Within DFT-r2SCAN, YInSn2 (space group I4/mmm) is found to have a width of the energy range where the principal components of Re ε differ in sign of 0.00 eV and an avg. Im ε_inter for λ from 800 to 2500 nm of 51.
Within DFT-r2SCAN, Sc3Sb2 (space group Pnma, #62) is found to have a V/N of 24.6 Å³ per atom.